Formula; Space group; Functional; Remark; Result
Ca2SrGeS4; Pm; r²SCAN; -; "volume of the conventional unit cell 1165 Å³; number of formula units Z 6"
CsSnSe3; P-1; r²SCAN; -; volume of the unit cell (Z = 2) 363.8 Å³
In2AuNi2; P3m1; r²SCAN-L; -; "cell volume (Z = 1) 86.25 Å³; volume per atom 17.25 Å³"
Sn2RuSc; Pnma; r²SCAN; -; unit cell volume (Z = 12) 957.6 Å³
Ti4GeN2; Cmcm; r²SCAN; -; conventional cell volume (Z = 4) 345.9 Å³
SnZrO4; Pmm2; r²SCAN; -; "conventional cell volume 301.3 Å³; number of atoms in the cell 24"
Li2FrAs; Pmmn; PET-MAD-S 1.6 (machine-learned potential); -; "cell volume 220.5 Å³; number of atoms in the cell 8"
Al2RhRu; P4/mmm; PET-OMat-S (machine-learned potential); -; "volume of the unit cell 53.95 Å³; number of formula units Z 1"
Mn2TaB4; Immm; PET-OMat-S (machine-learned potential); -; "volume of the conventional unit cell 123.1 Å³; number of formula units Z 2; volume per atom 8.793 Å³"
GaNiZr; P-62m; r²SCAN; -; "unit cell volume 139.9 Å³; number of atoms in the cell 9"
Sn3S5Te; P31m; HSE06+D3(BJ); -; conventional cell volume (Z = 1) 210.0 Å³
Zn2Au2Sr; Fmmm; HSE06; -; "conventional cell volume (Z = 4) 437.7 Å³; volume per atom 21.89 Å³"
AuNi2Zr2; P4/mbm; EAM (force field); doubtful: it relaxed to a cell whose proportions differ from the given one's by over 8%; "cell volume V 168.9 Å³; number of formula units Z 2"
half-Heusler IrNbGe; F-43m; r²SCANh; -; conventional cell volume (Z = 4) 213.0 Å³
In8As7NS32; I-4; HSEsol; -; conventional cell volume (96 atoms) 2372 Å³
geikielite (MgTiO3); R-3; MACE-MPA-0 (machine-learned potential); -; "cell volume (hexagonal axes, Z = 6) 319.1 Å³; volume per atom 10.64 Å³"
EuLi4Te3; R-3m; GGA-PBE; -; unit-cell volume (hexagonal axes, 24 atoms) 628.3 Å³
SrCaLa2Pt8; C2/m; r²SCAN+SOC; -; "cell volume V 547.3 Å³; number of atoms in the cell 24"
NaBOTe; Cmc2_1; r²SCAN+rVV10; -; "cell volume 357.4 Å³; number of atoms in the cell 16"
GaCuMn; P6_3/mmc; r²SCAN+rVV10; -; "volume of the unit cell 81.36 Å³; number of atoms in the cell 6"
TaCo; Cmcm; GGA-PBEsol; -; unit-cell volume (24 atoms) 328.6 Å³
body-centered cubic Nb; -; r²SCAN; -; conventional cell volume (2 atoms) 36.02 Å³
ZrTe; P4/nmm; HSE06; -; "cell volume V 101.3 Å³; number of formula units Z 2"
In7PAs4Sb2; R3m; LDA; -; "unit cell volume (hexagonal axes) 1215 Å³; number of atoms in the cell 42; volume per atom 28.93 Å³"